Within DFT (r2SCAN), Sr2NiAl4Ge2 in I4/mmm, #139 (remark: metallic, and in good metals electrons carry most of the heat) is found to have a bulk over shear modulus of 1.24, a longitudinal sound speed of 5.34 km/s, a transverse sound speed of 3.33 km/s, a mean sound speed of 3.67 km/s, a Debye temperature of 399 K and a minimum lattice thermal conductivity of 0.89 W/(m K).
Within DFT (r2SCAN), TbCo4B4 in P42/nmc (remark: metallic, and in good metals electrons carry most of the heat) is found to have a bulk over shear modulus of 2.02, a longitudinal sound speed of 6.83 km/s, a transverse sound speed of 3.73 km/s, a mean sound speed of 4.16 km/s, a Debye temperature of 582 K and a minimum lattice thermal conductivity of 1.8 W/(m K).
YRuSn2 in Cmcm, #63 was studied in DFT (r2SCAN) (remark: metallic, and in good metals electrons carry most of the heat), where its bulk over shear modulus equals 2.22, its longitudinal sound speed equals 4.59 km/s, its transverse sound speed equals 2.44 km/s, its mean sound speed equals 2.72 km/s, its Debye temperature equals 291 K and its minimum lattice thermal conductivity equals 0.68 W/(m K).
BaCa4Si3 in P4/mmm, #123 was studied in DFT (r2SCAN) (remark: metallic, and in good metals electrons carry most of the heat), where its bulk over shear modulus equals 1.47, its longitudinal sound speed equals 5.34 km/s, its transverse sound speed equals 3.19 km/s, its mean sound speed equals 3.53 km/s, its Debye temperature equals 338 K and its minimum lattice thermal conductivity equals 0.67 W/(m K).
Within DFT (r2SCAN), CsV2SbO8 in P2_1/c, #14 is found to have a bulk over shear modulus of 1.61, a longitudinal sound speed of 3.45 km/s, a transverse sound speed of 2.01 km/s, a mean sound speed of 2.23 km/s, a Debye temperature of 261 K and a minimum lattice thermal conductivity of 0.64 W/(m K).
MgCrP2O7 in P-1 was studied in r2SCAN+U, where its bulk over shear modulus equals 1.45, its longitudinal sound speed equals 6.25 km/s, its transverse sound speed equals 3.74 km/s, its mean sound speed equals 4.14 km/s, its Debye temperature equals 543 K and its minimum lattice thermal conductivity equals 1.5 W/(m K).
Within r2SCAN+U, CsMo(SO4)2 in P-3, #147 is found to have a bulk over shear modulus of 1.45, a longitudinal sound speed of 3.78 km/s, a transverse sound speed of 2.27 km/s, a mean sound speed of 2.51 km/s, a Debye temperature of 297 K and a minimum lattice thermal conductivity of 0.73 W/(m K).
Within DFT (r2SCAN), Y2(SO4)3 (yttrium(III) sulfate) in C2/c, #15 is found to have a bulk over shear modulus of 1.97, a longitudinal sound speed of 5.83 km/s, a transverse sound speed of 3.21 km/s, a mean sound speed of 3.57 km/s, a Debye temperature of 450 K and a minimum lattice thermal conductivity of 1.2 W/(m K).
CaAuGa2 in Cmcm, #63 was studied in DFT (r2SCAN) (remark: metallic, and in good metals electrons carry most of the heat), where its bulk over shear modulus equals 1.67, its longitudinal sound speed equals 4.14 km/s, its transverse sound speed equals 2.39 km/s, its mean sound speed equals 2.65 km/s, its Debye temperature equals 293 K and its minimum lattice thermal conductivity equals 0.68 W/(m K).
Within DFT (r2SCAN), TiIr4Al5 in P4/mmm, #123 (remark: metallic, and in good metals electrons carry most of the heat) is found to have a bulk over shear modulus of 1.74, a longitudinal sound speed of 5.57 km/s, a transverse sound speed of 3.18 km/s, a mean sound speed of 3.53 km/s, a Debye temperature of 437 K and a minimum lattice thermal conductivity of 1.1 W/(m K).
Within DFT (r2SCAN), Nb2Ge in Pnma, #62 (remark: metallic, and in good metals electrons carry most of the heat) is found to have a bulk over shear modulus of 1.87, a longitudinal sound speed of 6.20 km/s, a transverse sound speed of 3.46 km/s, a mean sound speed of 3.86 km/s, a Debye temperature of 446 K and a minimum lattice thermal conductivity of 1.1 W/(m K).
Within DFT (r2SCAN), CaNi3In2 in P6/mmm (remark: metallic, and in good metals electrons carry most of the heat) is found to have a bulk over shear modulus of 1.81, a longitudinal sound speed of 4.93 km/s, a transverse sound speed of 2.78 km/s, a mean sound speed of 3.09 km/s, a Debye temperature of 354 K and a minimum lattice thermal conductivity of 0.86 W/(m K).
Mg14ZnMnO16 in Pmmm was studied in r2SCAN+U, where its bulk over shear modulus equals 1.35, its longitudinal sound speed equals 9.20 km/s, its transverse sound speed equals 5.61 km/s, its mean sound speed equals 6.20 km/s, its Debye temperature equals 873 K and its minimum lattice thermal conductivity equals 2.5 W/(m K).
Ba2Pd6InP in R-3m, #166 was studied in DFT (r2SCAN) (remark: metallic, and in good metals electrons carry most of the heat), where its bulk over shear modulus equals 3.75, its longitudinal sound speed equals 3.77 km/s, its transverse sound speed equals 1.67 km/s, its mean sound speed equals 1.89 km/s, its Debye temperature equals 199 K and its minimum lattice thermal conductivity equals 0.50 W/(m K).
CaScPd2As2 in P63/mmc was studied in DFT (r2SCAN) (remark: metallic, and in good metals electrons carry most of the heat), where its bulk over shear modulus equals 2.57, its longitudinal sound speed equals 4.56 km/s, its transverse sound speed equals 2.31 km/s, its mean sound speed equals 2.59 km/s, its Debye temperature equals 288 K and its minimum lattice thermal conductivity equals 0.71 W/(m K).
Ag2Zn3 in C2/m was studied in DFT (r2SCAN) (remark: metallic, and in good metals electrons carry most of the heat), where its bulk over shear modulus equals 3.95, its longitudinal sound speed equals 3.94 km/s, its transverse sound speed equals 1.71 km/s, its mean sound speed equals 1.93 km/s, its Debye temperature equals 232 K and its minimum lattice thermal conductivity equals 0.67 W/(m K).